Calculated properties

When ZnCr5S8 [I-4m2] is calculated with r2SCAN meta-GGA, the net magnetic moment μ is 1.14 μ_B/atom. We ran HSE06 hybrid DFT on Ga on Mg's site next to Li on Mg's site in MgO [Fm-3m] and found that its metastable (0/-) acceptor level above the valence band is 6.28 eV, its metastable (0/-) acceptor level below the conduction band is 0.26 eV, its metastable (-/2-) double acceptor level above the valence band is 5.92 eV and its metastable (-/2-) double acceptor level below the conduction band is 0.62 eV. When ZnGa2TeSe3 [P1, triclinic] is calculated with r²SCAN+rVV10 and r²SCAN (remark: signs depend on the cell's orientation), the piezoelectric strain constant d21 is 0.1 pC/N, the piezoelectric strain constant d22 is 0.5 pC/N, the piezoelectric strain constant d23 is -0.4 pC/N, the piezoelectric strain constant d24 is 0.1 pC/N, the piezoelectric strain constant d25 is -1.6 pC/N and the piezoelectric strain constant d26 is 0.3 pC/N. When holes in InAlS3 [Cmc21] is calculated with r²SCAN + SOC, the largest ratio of power factor to scattering time at room temperature is 14 ×10¹⁰ W/(m K² s), the largest ratio of power factor to scattering time at 600 K is 36 ×10¹⁰ W/(m K² s) and the largest ratio of power factor to scattering time at 900 K is 53 ×10¹⁰ W/(m K² s). When Na2C6O6S2Cl4·2H2O [P21/c, monoclinic] is calculated with r²SCAN+rVV10, the calculated direct band gap is 3.30 eV. We ran r²SCAN+rVV10 on a R3m BaTiO3(11-20)/P31c Si3N4(10-10) stack and found that its work of separation per unit area is 2.75 J m-2, its shortest nearest-neighbor distance across the interface is 1.67 Å and its interface dipole Δ is -3.21 eV. When La2Zn6Ge3 [P-62m, hexagonal] is calculated with r2SCAN meta-GGA (remark: without LO-TO splitting), the highest Γ-point phonon frequency is 243 cm⁻¹. We ran r2SCAN meta-GGA on La2NiAs2 [P63/mmc, hexagonal] and found that its Re ε_r at 633 nm wavelength is 9.0 and its imaginary part of the relative permittivity at 633 nm is 18.